* monoclinic K<sub>2</sub>CePuO<sub>4</sub> in P2/m: r2SCAN+U per-atom electron population of the occupied K(3p) states 5.9, barycentre of the filled part of the K 3p band referenced to the valence band edge E<sub>v</sub> -15.35 eV, per-atom electron population of the occupied Ce(5d) states 1.2, barycentre of the filled part of the Ce 5d band referenced to the valence band edge E<sub>v</sub> -4.54 eV, per-atom electron population of the occupied Ce(4f) states 1.2, barycentre of the filled part of the Ce 4f band referenced to the valence band edge E<sub>v</sub> -0.50 eV
* schaurteite (Ca<sub>3</sub>Ge(SO<sub>4</sub>)<sub>2</sub>(OH)<sub>6</sub>·3H<sub>2</sub>O): DFT (r2SCAN) per-atom electron population of the occupied Ge(4s) states 0.6, barycentre of the filled part of the Ge 4s band referenced to the valence band edge E<sub>v</sub> -7.56 eV, per-atom electron population of the occupied Ge(4p) states 1.0, barycentre of the filled part of the Ge 4p band referenced to the valence band edge E<sub>v</sub> -4.43 eV, per-atom electron population of the occupied H(1s) states 0.3, barycentre of the filled part of the H 1s band referenced to the valence band edge E<sub>v</sub> -6.02 eV
* tetragonal CrMn<sub>2</sub>FeN in P4/mmm: DFT (r2SCAN) per-atom electron population of the occupied Cr(3d) states 4.8, barycentre of the filled part of the Cr 3d band referenced to the Fermi energy -2.64 eV, per-atom electron population of the occupied Mn(3d) states 5.6, barycentre of the filled part of the Mn 3d band referenced to the Fermi energy -2.68 eV, per-atom electron population of the occupied Fe(3d) states 6.7, barycentre of the filled part of the Fe 3d band referenced to the Fermi energy -2.55 eV
* BiSb in Imm2: r2SCAN+rVV10 per-atom electron population of the occupied Sb(5p) states 3.3, barycentre of the filled part of the Sb 5p band referenced to the Fermi energy -2.70 eV
* TiTaPd in P4/nmm: DFT (r2SCAN) per-atom electron population of the occupied Ti(3d) states 2.9, barycentre of the filled part of the Ti 3d band referenced to the Fermi energy -1.40 eV, per-atom electron population of the occupied Ta(5d) states 4.0, barycentre of the filled part of the Ta 5d band referenced to the Fermi energy -2.16 eV, per-atom electron population of the occupied Pd(4d) states 9.2, barycentre of the filled part of the Pd 4d band referenced to the Fermi energy -3.80 eV
* hexagonal La<sub>3</sub>Y<sub>2</sub>Bi<sub>3</sub> in P6<sub>3</sub>/mcm: r2SCAN+rVV10 per-atom electron population of the occupied Bi(6s) states 1.6, barycentre of the filled part of the Bi 6s band referenced to the Fermi energy -11.15 eV, per-atom electron population of the occupied Bi(6p) states 3.6, barycentre of the filled part of the Bi 6p band referenced to the Fermi energy -2.80 eV
* tetragonal Zr<sub>6</sub>CuAl in I4/mmm: DFT (r2SCAN) per-atom electron population of the occupied Zr(4d) states 3.1, barycentre of the filled part of the Zr 4d band referenced to the Fermi energy -1.53 eV, per-atom electron population of the occupied Cu(3d) states 9.7, barycentre of the filled part of the Cu 3d band referenced to the Fermi energy -3.14 eV, per-atom electron population of the occupied Al(3p) states 2.5, barycentre of the filled part of the Al 3p band referenced to the Fermi energy -2.40 eV
* hexagonal ZrTaGaC in P-6m2: DFT (r2SCAN) per-atom electron population of the occupied Ga(4p) states 2.2, barycentre of the filled part of the Ga 4p band referenced to the Fermi energy -2.79 eV, per-atom electron population of the occupied C(2p) states 3.2, barycentre of the filled part of the C 2p band referenced to the Fermi energy -4.35 eV